Simulation summary

Ag3BO3 in R-3c, point defect Si_{B} / DD-RSH-CAM / transition level (+1/-1) above E_v: 2.53 eV / transition level (+1/-1) below E_c: 0.40 eV
monoclinic CaGa2O4, point defect N_{O}, atomic position 4e: 0.14, 0.74, 0.07 / hybrid DFT (HSE06) / triple donor level (+3/+2) above E_v: 0.97 eV / triple donor level (+3/+2) below E_c: 3.91 eV / acceptor level (0/-1) above E_v: 2.97 eV / acceptor level (0/-1) below E_c: 1.91 eV